Simulation summary

cubic SrHfO3 (Pm-3m), electron transport
functional: HSE06 + spin-orbit coupling
300 K Seebeck coefficient when doped to 1e+18 carriers per cubic centimeter: -477 uV/K
300 K Seebeck coefficient when doped to 1e+19 carriers per cubic centimeter: -282 uV/K
300 K Seebeck coefficient when doped to 1e+20 carriers per cubic centimeter: -116 uV/K
300 K Seebeck coefficient when doped to 1e+21 carriers per cubic centimeter: -39 uV/K

rhombohedral CuInS2 (R3m), electron transport
functional: HSE06 + spin-orbit coupling
300 K Seebeck coefficient when doped to 1e+18 carriers per cubic centimeter: -67 uV/K
300 K Seebeck coefficient when doped to 1e+19 carriers per cubic centimeter: -92 uV/K
300 K Seebeck coefficient when doped to 1e+20 carriers per cubic centimeter: -31 uV/K

TmPO4 (I41/amd), holes
functional: r²SCAN + spin-orbit coupling
300 K Seebeck coefficient when doped to 1e+18 carriers per cubic centimeter: 666 uV/K
300 K Seebeck coefficient when doped to 1e+19 carriers per cubic centimeter: 469 uV/K
300 K Seebeck coefficient when doped to 1e+20 carriers per cubic centimeter: 275 uV/K
300 K Seebeck coefficient when doped to 1e+21 carriers per cubic centimeter: 124 uV/K

monoclinic ReO2F3 (P21/c), electron transport
functional: HSE06 + spin-orbit coupling
remark: The electrons are so heavy that they may hop rather than move in bands, which the calculation assumes
300 K Seebeck coefficient when doped to 1e+18 carriers per cubic centimeter: -795 uV/K
300 K Seebeck coefficient when doped to 1e+19 carriers per cubic centimeter: -597 uV/K
300 K Seebeck coefficient when doped to 1e+20 carriers per cubic centimeter: -398 uV/K
300 K Seebeck coefficient when doped to 1e+21 carriers per cubic centimeter: -198 uV/K

orthorhombic ZrSn2Se4 (Pbam), holes
functional: HSE06 + spin-orbit coupling
300 K Seebeck coefficient when doped to 1e+18 carriers per cubic centimeter: 471 uV/K
300 K Seebeck coefficient when doped to 1e+19 carriers per cubic centimeter: 276 uV/K
300 K Seebeck coefficient when doped to 1e+20 carriers per cubic centimeter: 108 uV/K
300 K Seebeck coefficient when doped to 1e+21 carriers per cubic centimeter: 36 uV/K

D024 ZrPt3, electron transport
functional: r²SCAN + spin-orbit coupling
remark: The undoped crystal's own electrons and holes change the coefficient by 10 μV/K or more up to 10²¹ per cm³ at 300 K, up to 10²¹ at 600 K and up to 10²¹ at 900 K, and the second set's often at heavier doping and lower temperature too. Those values, of which some even have their sign reversed, hang on the overlap, and on giving electrons and holes the same relaxation time. HSE06 gives these bands no gap
300 K Seebeck coefficient when doped to 1e+18 carriers per cubic centimeter: -4 uV/K
300 K Seebeck coefficient when doped to 1e+19 carriers per cubic centimeter: -4 uV/K
300 K Seebeck coefficient when doped to 1e+20 carriers per cubic centimeter: -4 uV/K
300 K Seebeck coefficient when doped to 1e+21 carriers per cubic centimeter: -2 uV/K

tetragonal Zr2Ni2InSb (I-42d), electron transport
functional: HSE06 + spin-orbit coupling
300 K Seebeck coefficient when doped to 1e+18 carriers per cubic centimeter: -523 uV/K
300 K Seebeck coefficient when doped to 1e+19 carriers per cubic centimeter: -328 uV/K
300 K Seebeck coefficient when doped to 1e+20 carriers per cubic centimeter: -151 uV/K
300 K Seebeck coefficient when doped to 1e+21 carriers per cubic centimeter: -35 uV/K

tetragonal Zn2SnSiP4 (I-4), holes
functional: r²SCAN + spin-orbit coupling
300 K Seebeck coefficient when doped to 1e+18 carriers per cubic centimeter: 528 uV/K
300 K Seebeck coefficient when doped to 1e+19 carriers per cubic centimeter: 336 uV/K
300 K Seebeck coefficient when doped to 1e+20 carriers per cubic centimeter: 172 uV/K
300 K Seebeck coefficient when doped to 1e+21 carriers per cubic centimeter: 52 uV/K

orthorhombic LaAuO3 (Pbcm), electron transport
functional: HSE06 + spin-orbit coupling
300 K Seebeck coefficient when doped to 1e+18 carriers per cubic centimeter: -673 uV/K
300 K Seebeck coefficient when doped to 1e+19 carriers per cubic centimeter: -475 uV/K
300 K Seebeck coefficient when doped to 1e+20 carriers per cubic centimeter: -277 uV/K
300 K Seebeck coefficient when doped to 1e+21 carriers per cubic centimeter: -84 uV/K

LuBiO4 (C2/c), holes
functional: r²SCAN + spin-orbit coupling
remark: The undoped crystal's own electrons and holes change the coefficient by 10 μV/K or more up to 10¹⁹ per cm³ at 900 K, and the second set's often at heavier doping and lower temperature too. Those values, of which some even have their sign reversed, hang on the gap, and on giving electrons and holes the same relaxation time. r2SCAN usually makes a gap too narrow. HSE06 gives these bands a gap of 2.07 eV
300 K Seebeck coefficient when doped to 1e+18 carriers per cubic centimeter: 686 uV/K
300 K Seebeck coefficient when doped to 1e+19 carriers per cubic centimeter: 488 uV/K
300 K Seebeck coefficient when doped to 1e+20 carriers per cubic centimeter: 294 uV/K
300 K Seebeck coefficient when doped to 1e+21 carriers per cubic centimeter: 122 uV/K

high-temperature Ba3Y(BO3)3, holes
functional: HSE06 + spin-orbit coupling
remark: The holes are so heavy that they may hop rather than move in bands, which the calculation assumes
300 K Seebeck coefficient when doped to 1e+18 carriers per cubic centimeter: 760 uV/K
300 K Seebeck coefficient when doped to 1e+19 carriers per cubic centimeter: 562 uV/K
300 K Seebeck coefficient when doped to 1e+20 carriers per cubic centimeter: 363 uV/K
300 K Seebeck coefficient when doped to 1e+21 carriers per cubic centimeter: 164 uV/K

hexagonal WTe2 (P-6m2), electron transport
functional: r²SCAN + spin-orbit coupling
remark: The undoped crystal's own electrons and holes change the coefficient by 10 μV/K or more up to 10¹⁹ per cm³ at 900 K, and the second set's often at heavier doping and lower temperature too. Those values hang on the gap, and on giving electrons and holes the same relaxation time. r2SCAN usually makes a gap too narrow
300 K Seebeck coefficient when doped to 1e+18 carriers per cubic centimeter: -580 uV/K
300 K Seebeck coefficient when doped to 1e+19 carriers per cubic centimeter: -383 uV/K
300 K Seebeck coefficient when doped to 1e+20 carriers per cubic centimeter: -197 uV/K
300 K Seebeck coefficient when doped to 1e+21 carriers per cubic centimeter: -62 uV/K